Computed values

Task: estimate the DFT-HSE06 result for a pair made of N substituting for O and Al substituting for Si in zircon (ZrSiO$_{4}$) (remark: Al_Si–N_O(+4) has rearranged away from the named sites; N_O(+5) can rearrange into a lower defect; N_O(+5) may not be converged; the host may rearrange around N_O(+5)).
Answer: binding energy ((Al$_{\mathrm{Si}}$–N$_{\mathrm{O}}$)$^{4+}$ from Al$_{\mathrm{Si}}^{-}$ + N$_{\mathrm{O}}^{5+}$, positive = bound) 4.43 eV

Task: estimate the DFT-HSE06 result for a pair made of Li in an interstitial position and B substituting for Ga in gallium arsenide.
Answer: binding energy ((B$_{\mathrm{Ga}}$–Li$_{\mathrm{i}}$)$^{+}$ from B$_{\mathrm{Ga}}^{0}$ + Li$_{\mathrm{i}}^{+}$, positive = bound) -0.10 eV

Task: estimate the DFT-HSE06 result for a pair made of a Sn vacancy and Ta substituting for Sn in rutile tin dioxide [P4$_{2}$/mnm, no. 136] (remark: Ta_Sn–v_Sn can rearrange into a lower defect; v_Sn(-4) may not be converged; v_Sn can rearrange into a lower defect).
Answer: binding energy (n-type limit, E$_{F}$ = E$_{c}$, positive = bound) 3.01 eV

Q: What does DFT-r2SCAN give for a pair made of a N vacancy and B substituting for Ga in gallium nitride?
A: The binding energy ((B$_{\mathrm{Ga}}$–V$_{\mathrm{N}}$)$^{3+}$ from B$_{\mathrm{Ga}}^{0}$ + V$_{\mathrm{N}}^{3+}$, positive = bound) is 1.53 eV and the binding energy ((B$_{\mathrm{Ga}}$–V$_{\mathrm{N}}$)$^{+}$ from B$_{\mathrm{Ga}}^{0}$ + V$_{\mathrm{N}}^{+}$, positive = bound) is 0.94 eV.

Task: estimate the DFT-HSE06 result for Ca on Al's site next to Mg on Al's site in α-Al2O3 [R-3c] (remark: the host may rearrange around Ca_Al–Mg_Al(+2)).
Answer: binding energy (p-type limit, E$_{F}$ = E$_{v}$, positive = bound) 0.61 eV

Task: estimate the DFT-HSE06 result for a pair made of H in an interstitial position and a Ti vacancy in anatase titanium dioxide [I4$_{1}$/amd, no. 141] (remark: the host may rearrange around v_Ti–H_i(0); the host may rearrange around v_Ti(0)).
Answer: binding energy (neutral defects, positive = bound) 2.52 eV

Task: estimate the DFT-HSE06 result for Al on Ge's site next to As on Ge's site in diamond-cubic Ge [Fd-3m].
Answer: binding energy (p-type limit, E$_{F}$ = E$_{v}$, positive = bound) 0.60 eV, binding energy (E$_{F}$ = E$_{v}$ + E$_{g}$/2, positive = bound) 0.60 eV, binding energy (n-type limit, E$_{F}$ = E$_{c}$, positive = bound) 0.60 eV and binding energy (neutral defects, positive = bound) 1.35 eV

Task: estimate the DFT-HSE06 result for a pair made of an O interstitial and an O interstitial in monoclinic gallium(III) oxide (remark: O_i–O_i(-4) may not be converged).
Answer: binding energy (n-type limit, E$_{F}$ = E$_{c}$, positive = bound) -0.11 eV

Task: estimate the DFT-HSE06 result for a pair made of a C vacancy and a Si-on-C antisite in 4H-silicon carbide (remark: Si_C–v_C can rearrange into a lower defect).
Answer: binding energy (p-type limit, E$_{F}$ = E$_{v}$, positive = bound) 0.33 eV, binding energy (E$_{F}$ = E$_{v}$ + E$_{g}$/2, positive = bound) 1.25 eV and binding energy (neutral defects, positive = bound) 1.52 eV

Task: estimate the PBE0 result for a pair made of Sn substituting for Si and Mg substituting for Si in alpha-quartz silica [P3$_{2}$21, no. 154] (remark: the host may rearrange around Mg_Si–Sn_Si(0); the host may rearrange around Mg_Si(0)).
Answer: binding energy ((Mg$_{\mathrm{Si}}$–Sn$_{\mathrm{Si}}$)$^{0}$ from Mg$_{\mathrm{Si}}^{0}$ + Sn$_{\mathrm{Si}}^{0}$, positive = bound) 1.44 eV

Q: What does DFT-HSE06 give for a pair made of S substituting for O and Ca substituting for Hf in monoclinic hafnia (remark: Ca_Hf–S_O(+4) may not be converged; the host may rearrange around Ca_Hf(0))?
A: The binding energy ((Ca$_{\mathrm{Hf}}$–S$_{\mathrm{O}}$)$^{4+}$ from Ca$_{\mathrm{Hf}}^{0}$ + S$_{\mathrm{O}}^{4+}$, positive = bound) is 3.10 eV.

Task: estimate the DFT-HSE06 result for a pair made of Hf substituting for In and Hf substituting for In in bixbyite indium(III) oxide [Ia-3, no. 206].
Answer: binding energy ((Hf$_{\mathrm{In}}$–Hf$_{\mathrm{In}}$)$^{2+}$ from Hf$_{\mathrm{In}}^{+}$ + Hf$_{\mathrm{In}}^{+}$, positive = bound) -0.30 eV

Q: What does DFT-HSE06 give for a pair made of C substituting for N and Be substituting for Al in aluminum nitride (remark: Be_Al–C_N(+6) can rearrange into a lower defect; Be_Al–C_N(+6) may not be converged; C_N(+5) may not be converged)?
A: The binding energy (p-type limit, E$_{F}$ = E$_{v}$, positive = bound) is 3.96 eV.

Task: estimate the DFT-r2SCAN result for a pair made of N substituting for O and Li substituting for Zn in IGZO [P2/m, no. 10] (an ordered alloy) (remark: Li_Zn–N_O(+4) has rearranged away from the named sites; Li_Zn–N_O(+4) may not be converged; N_O(+4) may not be converged).
Answer: binding energy ((Li$_{\mathrm{Zn}}$–N$_{\mathrm{O}}$)$^{4+}$ from Li$_{\mathrm{Zn}}^{0}$ + N$_{\mathrm{O}}^{4+}$, positive = bound) 0.66 eV

Q: What does DFT-r2SCAN give for a pair made of H in an interstitial position and Mg substituting for B in cubic boron nitride?
A: The binding energy ((Mg$_{\mathrm{B}}$–H$_{\mathrm{i}}$)$^{0}$ from Mg$_{\mathrm{B}}^{-}$ + H$_{\mathrm{i}}^{+}$, positive = bound) is 1.71 eV and the binding energy ((Mg$_{\mathrm{B}}$–H$_{\mathrm{i}}$)$^{2-}$ from Mg$_{\mathrm{B}}^{-}$ + H$_{\mathrm{i}}^{-}$, positive = bound) is 0.19 eV.

Q: What does DFT-HSE06 give for a pair made of a S vacancy and Ti substituting for Mo in molybdenite (molybdenum disulphide) [P6$_{3}$/mmc, no. 194]?
A: The binding energy ((Ti$_{\mathrm{Mo}}$–V$_{\mathrm{S}}$)$^{0}$ from Ti$_{\mathrm{Mo}}^{0}$ + V$_{\mathrm{S}}^{0}$, positive = bound) is 0.41 eV, the binding energy ((Ti$_{\mathrm{Mo}}$–V$_{\mathrm{S}}$)$^{-}$ from Ti$_{\mathrm{Mo}}^{-}$ + V$_{\mathrm{S}}^{0}$, positive = bound) is 0.39 eV and the binding energy ((Ti$_{\mathrm{Mo}}$–V$_{\mathrm{S}}$)$^{2-}$ from Ti$_{\mathrm{Mo}}^{2-}$ + V$_{\mathrm{S}}^{0}$, positive = bound) is 0.27 eV.

Task: estimate the DFT-HSE06 result for a pair made of Sr substituting for Zr and Al substituting for Zr in monoclinic zirconium dioxide [P2$_{1}$/c, no. 14] (remark: the host may rearrange around Al_Zr–Sr_Zr(0); the host may rearrange around Al_Zr(+1); the host may rearrange around Sr_Zr(+2)).
Answer: binding energy (Fermi level at the host's own trapped hole's level, positive = bound) 0.64 eV

Q: What does DFT-HSE06 give for a pair made of Al substituting for Ge and Al substituting for Ge in alpha-quartz germania [P3$_{1}$21, no. 152]?
A: The binding energy (E$_{F}$ = E$_{v}$ + E$_{g}$/2, positive = bound) is -0.70 eV and the binding energy (n-type limit, E$_{F}$ = E$_{c}$, positive = bound) is -1.05 eV.

Q: What does DFT-HSE06 give for a pair made of Na substituting for Mg and N substituting for O in magnesium oxide (remark: N_O–Na_Mg(+4) may not be converged; N_O(+4) may not be converged)?
A: The binding energy ((N$_{\mathrm{O}}$–Na$_{\mathrm{Mg}}$)$^{4+}$ from N$_{\mathrm{O}}^{4+}$ + Na$_{\mathrm{Mg}}^{0}$, positive = bound) is 2.25 eV.

Q: What does PBE0 give for a pair made of a Zn vacancy and Na substituting for Zn in zinc oxide (remark: the host may rearrange around Na_Zn–v_Zn(0); a level of Na_Zn may be missing)?
A: The binding energy ((Na$_{\mathrm{Zn}}$–V$_{\mathrm{Zn}}$)$^{0}$ from Na$_{\mathrm{Zn}}^{-}$ + V$_{\mathrm{Zn}}^{+}$, positive = bound) is 1.34 eV.

Q: What does DFT-HSE06 give for a pair made of C substituting for N and C substituting for N in beta-silicon nitride [P6$_{3}$/m, no. 176]?
A: The binding energy ((C$_{\mathrm{N}}$–C$_{\mathrm{N}}$)$^{0}$ from C$_{\mathrm{N}}^{0}$ + C$_{\mathrm{N}}^{0}$, positive = bound) is 2.16 eV and the binding energy ((C$_{\mathrm{N}}$–C$_{\mathrm{N}}$)$^{2-}$ from C$_{\mathrm{N}}^{-}$ + C$_{\mathrm{N}}^{-}$, positive = bound) is -0.52 eV.

Q: What does DFT-HSE06 give for a pair made of a Ca vacancy and O substituting for F in calcium fluoride [Fm-3m, no. 225] (remark: the host may rearrange around O_F–v_Ca(-1); O_F–v_Ca can rearrange into a lower defect; the host may rearrange around O_F(+1))?
A: The binding energy ((O$_{\mathrm{F}}$–V$_{\mathrm{Ca}}$)$^{-}$ from O$_{\mathrm{F}}^{+}$ + V$_{\mathrm{Ca}}^{2-}$, positive = bound) is 1.80 eV.

Task: estimate the DFT-HSE06 result for a pair made of Zr substituting for La and Ge substituting for La in hexagonal lanthana.
Answer: binding energy (E$_{F}$ = E$_{v}$ + E$_{g}$/2, positive = bound) 0.30 eV and binding energy (n-type limit, E$_{F}$ = E$_{c}$, positive = bound) -0.24 eV

Task: estimate the PBE0 result for a pair made of an O vacancy and Ga substituting for Hf in HZO [Pc, no. 7] (an ordered alloy).
Answer: binding energy ((Ga$_{\mathrm{Hf}}$–V$_{\mathrm{O}}$)$^{2+}$ from Ga$_{\mathrm{Hf}}^{0}$ + V$_{\mathrm{O}}^{2+}$, positive = bound) 0.79 eV, binding energy ((Ga$_{\mathrm{Hf}}$–V$_{\mathrm{O}}$)$^{+}$ from Ga$_{\mathrm{Hf}}^{-}$ + V$_{\mathrm{O}}^{2+}$, positive = bound) 1.14 eV, binding energy ((Ga$_{\mathrm{Hf}}$–V$_{\mathrm{O}}$)$^{-}$ from Ga$_{\mathrm{Hf}}^{-}$ + V$_{\mathrm{O}}^{0}$, positive = bound) 1.28 eV, binding energy ((Ga$_{\mathrm{Hf}}$–V$_{\mathrm{O}}$)$^{2-}$ from Ga$_{\mathrm{Hf}}^{-}$ + V$_{\mathrm{O}}^{-}$, positive = bound) 1.27 eV and binding energy ((Ga$_{\mathrm{Hf}}$–V$_{\mathrm{O}}$)$^{3-}$ from Ga$_{\mathrm{Hf}}^{-}$ + V$_{\mathrm{O}}^{2-}$, positive = bound) 1.37 eV